Computed values

1. OsB₂(110)–Tl(0001) interface: r²SCAN+rVV10 work of separation 1.42 J/m², work of adhesion (at most twice the metal's surface energy) 0.94 J/m², contact angle 0 degrees, spacing 2.39 Å
2. P-3m1 ZrS2(0001) on Fm-3m ZrO2(111), fit 2: r²SCAN+rVV10 work of separation 0.312 J/m², shortest distance across 2.91 Å, interface dipole 0.106 eV
3. RbNdO₂(0001) (R-3m)/BaNiF₆(11-20) (R-3m) interface: r²SCAN+rVV10 work of separation 0.931 J/m², shortest distance across 2.67 Å, interface dipole -5.31 eV
4. YN(100) (Fm-3m)/ScTaO₄(010) (P2/c) interface: r²SCAN+rVV10 work of separation 1.58 J/m², shortest distance across 2.27 Å, interface dipole -1.19 eV
5. P42/mnm ZnF2(100) on P41212 TeO2(101): r²SCAN+rVV10 work of separation 0.502 J/m², shortest distance across 2.00 Å, interface dipole 1.06 eV
6. CuAl(11-2) (C2/m)/TiTc(110) (Pm-3m) interface: r²SCAN+rVV10 work of separation 3.97 J/m², shortest distance across 2.42 Å, contact potential -0.245 eV
7. AgInSe₂(103) (I-42d)/AgInS₂(103) (I-42d) interface, lattice match 3: r²SCAN+rVV10 work of separation 1.35 J/m², shortest distance across 2.48 Å, interface dipole -0.46 eV
8. GeSe(100) (Pnma)/La₂SiO₅(100) (P2₁/c) interface: r²SCAN+rVV10 work of separation 0.649 J/m², shortest distance across 1.92 Å, interface dipole 1.71 eV
9. PbI₂(0001) (P6₃mc) [4H polytype]/Ag₃PSe₄(010) (Pmn2₁) interface: r²SCAN+rVV10 work of separation 0.208 J/m², shortest distance across 3.72 Å, interface dipole -0.125 eV
10. Re(10-10) (P6₃/mmc)/Au(110) (Fm-3m) interface, lattice match 2: r²SCAN+rVV10 work of separation 3.39 J/m², shortest distance across 2.67 Å, contact potential -0.209 eV
11. CdS(111)A (F-43m)/MgI₂(0001) (P-3m1) interface: r²SCAN+rVV10 work of separation 0.282 J/m², shortest distance across 3.34 Å, interface dipole 0.564 eV
12. TiN(100) (Fm-3m)/Pt(100) (Fm-3m) interface, lattice match 2: r²SCAN+rVV10 work of separation 2.96 J/m², shortest distance across 2.17 Å, contact potential -2.92 eV
13. MgF₂(100)–Pd(111) interface: r²SCAN+rVV10 (remark: this method failed a lab check: a work of adhesion's change between two substrates) work of separation 0.44 J/m², work of adhesion (at most twice the metal's surface energy) 0.44 J/m², contact angle 140 degrees
14. PrOBr(001) (P4/nmm)/BiOBr(001) (P4/nmm) interface: r²SCAN+rVV10 work of separation 0.328 J/m², shortest distance across 3.72 Å, interface dipole 0.115 eV
15. CaO₂H₂(0001) (P-3m1)/BaNiF₆(11-20) (R-3m) interface: r²SCAN+rVV10 work of separation 0.37 J/m², shortest distance across 1.72 Å, interface dipole -2.08 eV
16. ZrGeO₄(103) (I4₁/a)/RuGa₂(111) (Fddd) interface: r²SCAN+rVV10 work of separation 2.31 J/m², shortest distance across 1.91 Å, interface dipole 1.77 eV
17. NaBr(100) (Fm-3m)/SrS(100) (Fm-3m) interface: r²SCAN+rVV10 work of separation 0.718 J/m², shortest distance across 2.87 Å, interface dipole 0.174 eV
18. In₄Se₃(010) (Pnnm)/LaAsTe(001) (Pnma) interface: r²SCAN+rVV10 work of separation 0.44 J/m², shortest distance across 2.93 Å, interface dipole 0.78 eV
19. NbIr(101) (P4/mmm)/Ru(10-11) (P6₃/mmc) interface: r²SCAN+rVV10 work of separation 5.51 J/m², shortest distance across 2.51 Å, contact potential -0.687 eV
20. Cu₂CdSiTe₄(001) (I-42m)/Te(10-10) (P3₁21) interface: r²SCAN+rVV10 work of separation 0.40 J/m², shortest distance across 2.54 Å, interface dipole 0.24 eV
21. Ta(110) (Im-3m)/Mg₂GeO₄(110) (Fd-3m) interface: r²SCAN+rVV10 (remark: this method failed a lab check: work of separation) work of separation 2.75 J/m²
22. BaNiO₃(11-20) (P6₃/mmc)/Ca₄Bi₂O(001) (I4/mmm) interface: r²SCAN+rVV10 work of separation 1.27 J/m², shortest distance across 2.18 Å, interface dipole 0.65 eV
23. Rb₃AuO(110) (Pm-3m)/HfSe₃(001) (P2₁/m) interface: r²SCAN+rVV10 work of separation 0.55 J/m², shortest distance across 3.42 Å
24. 4H SiC(10-10)/Cu₂CdGeS₄(110) (Pmn2₁) interface: r²SCAN+rVV10 work of separation 1.71 J/m², shortest distance across 1.84 Å, interface dipole 0.09 eV
25. Sn(110) (I4₁/amd)/Zn₂V₂O₇(111) (C2/m) interface: r²SCAN+rVV10 (remark: this method failed a lab check: work of separation) work of separation 0.71 J/m²
26. NdMg₂(111) (Fd-3m)/TiSi₂(001) (Fddd) interface: r²SCAN+rVV10 work of separation 2.62 J/m², shortest distance across 2.72 Å, contact potential -0.34 eV
27. I-42d CuAlSe2(110) on I-42d CuInS2(110), fit 2: r²SCAN+rVV10 work of separation 1.31 J/m², shortest distance across 2.24 Å, interface dipole 0.159 eV
28. La₃TaO₇(001) (Cmcm)/CaSnO₃(001) (Pnma) interface: r²SCAN+rVV10 work of separation 1.67 J/m², shortest distance across 2.06 Å
29. YGa₂(11-20) (P6/mmm)/TiSi₂(010) (Fddd) interface, lattice match 3: r²SCAN+rVV10 work of separation 2.51 J/m², shortest distance across 2.43 Å, contact potential -0.0401 eV
30. MnAs(10-10) (P6₃/mmc)/LaOS(110) (Cmce) interface: r²SCAN+rVV10 (remark: this method failed a lab check: work of separation) work of separation 0.988 J/m²
31. Li₂S(111) (Fm-3m)/Bi₄O₇(010) (P-1) interface: r²SCAN+rVV10 work of separation 0.93 J/m², shortest distance across 1.91 Å, interface dipole 0.40 eV
32. SnTe(100) (Fm-3m)/HfO₂(001) (Pbca) interface: r²SCAN+rVV10 work of separation 0.63 J/m², shortest distance across 2.23 Å, interface dipole -0.43 eV